DFT results

DFT (PBE) gives CoAuIn2 (Cmmm) a unit cell volume (Z = 6) of 494.0 Å³ and a volume per atom of 20.58 Å³.

DFT (r2SCAN) predicts that MnPtNi2 (I-4m2) has a cell volume (Z = 2) of 101.4 Å³ and a volume per atom of 12.67 Å³.

MACE-MPA-0 (machine-learned potential) gives HfCu (Pm-3m) a unit-cell volume of 33.72 Å³ and a number of atoms in the cell of 2.

DFT (r2SCAN) gives BaAuGa2Al (I-4m2) a cell volume (Z = 2) of 224.8 Å³.

DFT (PBEsol) gives CaCdAs (C2/m) a cell volume of 298.8 Å³, a number of atoms in the cell of 12 and a volume per atom of 24.90 Å³.

DFT (r2SCAN) predicts that ZrCo2Ga5 (I4/mmm) has a unit cell volume (16 atoms) of 230.4 Å³ and a volume per atom of 14.40 Å³.

rev-vdW-DF2 gives PbSiC2 (P-6m2) a cell volume (4 atoms) of 73.03 Å³.

PET-OMAD-S (machine-learned potential) gives Zr5VN6 (P-3m1) (remark: not the ground state) a unit cell volume of 134.5 Å³ and a number of formula units Z of 1.

DFT (r2SCAN) gives In4AlP4As (I-4m2) a cell volume of 502.1 Å³ and a number of atoms in the cell of 20.

DFT (PBEsol) gives Nb3Tc4ZnSi (I4mm) a cell volume V (18 atoms) of 267.3 Å³.

DFT (PBEsol) predicts that Pt4SiGe3 (Pm) (remark: doubtful: it relaxed to a cell whose proportions differ from the given one's by over 8%) has a unit-cell volume of 141.5 Å³ and a number of formula units Z of 1.

r2SCAN0 predicts that BaZn7Pd8F48 (R-3) has a cell volume (hexagonal axes) of 2400 Å³, a number of formula units Z of 3 and a volume per atom of 12.50 Å³.

DFT (PBEsol) gives Hf3ZnP (Cmcm) a unit cell volume (Z = 4) of 371.1 Å³ and a volume per atom of 18.55 Å³.

r2SCAN+D3(BJ)-ATM gives K5LiO2Po (P4/mmm) a unit cell volume (Z = 1) of 259.6 Å³.

rev-vdW-DF2 gives MgAu2F12 (P-4m2) a unit cell volume of 238.3 Å³ and a number of atoms in the cell of 15.

PET-OMat-S (machine-learned potential) gives CuAu-ordered In0.5Ga0.5Sb a conventional cell volume of 132.9 Å³ and a number of atoms in the cell of 4.

r2SCAN+rVV10 gives NiVSe2 (P21/c) a unit-cell volume (16 atoms) of 291.2 Å³.

DFT (PBEsol) predicts that Zr2TiWSi4 (Pm) has a conventional cell volume (Z = 1) of 125.5 Å³.

SG4 predicts that Ru3Ni3Ge2Si (P-62m) has a cell volume of 110.8 Å³ and a number of atoms in the cell of 9.

MACE-MPA-0 (machine-learned potential) predicts that Nb6CN2 (P-31m) has a cell volume (9 atoms) of 124.7 Å³.

SevenNet-l3i5 (machine-learned potential) predicts that SnHf2O6 (C222) has a unit-cell volume (18 atoms) of 449.2 Å³.

r2SCAN+rVV10 gives InGa3 (I-42d) a unit cell volume of 324.6 Å³, a number of formula units Z of 4 and a volume per atom of 20.29 Å³.

DFT (r2SCAN) predicts that SrAgAs (P63/mmc) has a volume of the unit cell (6 atoms) of 149.7 Å³.

DFT (r2SCAN) predicts that ordered ZnSe0.25S0.75 (P-43m) has a unit cell volume of 162.5 Å³, a number of atoms in the cell of 8 and a volume per atom of 20.32 Å³.

DFT (r2SCAN) predicts that Zr4GeC2Sb (P-6m2) has a volume of the unit cell (8 atoms) of 138.2 Å³.

DFT (PBEsol) gives HfSi5Ge5C (Cm) a unit cell volume of 484.9 Å³, a number of formula units Z of 2 and a volume per atom of 20.20 Å³.

rev-vdW-DF2 predicts that GeSnSeTe (P-6m2) has a unit-cell volume of 271.5 Å³ and a number of atoms in the cell of 8.

rev-vdW-DF2 predicts that As2Te2Se (R-3m) has a cell volume V (hexagonal axes, 15 atoms) of 400.1 Å³.

DFT (r2SCAN) predicts that TaMo3 (C2/m) has a unit cell volume (Z = 4) of 258.3 Å³.

PET-OMAD-S (machine-learned potential) predicts that In4Ga3P2As5 (R3m) has a unit cell volume (hexagonal axes, Z = 3) of 1054 Å³.

PET-OMat-S (machine-learned potential) predicts that manganous sulfide (I-4m2) (remark: doubtful) has a volume of the conventional unit cell (Z = 2) of 90.43 Å³.

PBEsol+U predicts that Mg6TiO8 (Fm-3m) has a unit cell volume (60 atoms) of 614.2 Å³.